Calculated properties

HfSiC₂ [R3m], +2% uniaxial strain along [0001]
functional: GGA-PBEsol
atomic volume: 13.2 Å³/atom

calcite-type ScBO₃
functional: GLLB-SC
conduction-band effective mass: 1.53 m_0

EuNiGa [Pnma]
functional: r²SCAN
atomic volume: 19.0 Å³/atom

HgGa2Te2Cl4 [P2/m]
functional: optB86b-vdW
density: 4.55 g/cc